{"formula": "NiB₄", "sg": "Cm", "xc": "r2SCAN", "E_above_hull [meV atom⁻¹]": 112, "atomization energy per atom [eV per atom]": 5.87, "DOS at EF [per eV per atom]": 0.19, "unenhanced Sommerfeld coefficient γ [mJ/(mol K²)]": 2.30, "density [g/cm^3]": 4.49}
{"formula": "Y5ScRh6", "sg": "Cmmm", "xc": "r2SCAN", "E_above_hull [meV atom⁻¹]": 19, "atomization energy per atom [eV per atom]": 5.66, "DOS at EF [per eV per atom]": 0.40, "unenhanced Sommerfeld coefficient γ [mJ/(mol K²)]": 11.4, "density [g/cm^3]": 7.91}
{"formula": "La₄O₃N", "sg": "Cmmm", "xc": "r2SCAN", "E_above_hull [meV atom⁻¹]": 3, "atomization energy per atom [eV per atom]": 6.35, "DOS at EF [per eV per atom]": 0.38, "unenhanced Sommerfeld coefficient γ [mJ/(mol K²)]": 7.12, "density [g/cm^3]": 7.36}
{"formula": "ZnPtTeO₆", "sg": "P4₂nm", "xc": "r2SCAN", "heat capacity Cv at 50 K [J/(mol K)]": 19.8, "heat capacity Cv at 100 K [J/(mol K)]": 63.9, "heat capacity Cv at 200 K [J/(mol K)]": 126.9, "heat capacity Cv at 298 K [J/(mol K)]": 164.7, "heat capacity Cv at 600 K [J/(mol K)]": 205.2, "heat capacity Cv at 1000 K [J/(mol K)]": 216.9}
{"formula": "TiNiSb", "sg": "P6₃mc", "xc": "PBEsol+DMFT", "γ [mJ/(mol K²)]": 5.922}
{"formula": "amorphous Co55B22Al18Sc5", "xc": "r2SCAN", "remark": "a learned potential made the glass", "vibrational entropy at 300 K [k_B per atom]": 2.75, "zero-point energy [meV atom⁻¹]": 53.8}
{"formula": "amorphous Ge16Se57S27", "xc": "r2SCAN+rVV10", "remark": "a learned potential made the glass", "vibrational entropy at 300 K [k_B per atom]": 4.67, "zero-point energy [meV atom⁻¹]": 31.9}
{"formula": "MgTi₂Ta", "sg": "Cmmm", "xc": "PBEsol+DMFT", "γ [mJ/(mol K²)]": 12.364}